Calculated properties

HSE06 + spin-orbit coupling gives PSnSr (#129) a Seebeck coefficient S of the undoped material at 300 K of -2 μV/K.
r2SCAN+rVV10 gives 3R-Se2Ta (#160) a ΔE_hull of 0.0 meV/atom, a density of 8.40 g cm⁻³ and a DFT+SOC formation energy of -0.941 eV per atom. Experimentally, it has a density of 8.6 g/cm³ (3R).